First-principles data

| Compound | Space group | System | Functional | Surface energy [J/m2] |
|---|---|---|---|---|
| TbPO4 | P21/c | (011) surface | r2SCAN meta-GGA | 0.65 |